Ba$_2$Si$_3$Zn in No. 69 was studied in r2SCAN meta-GGA, where its total magnetic moment equals 0.00 μB per formula unit.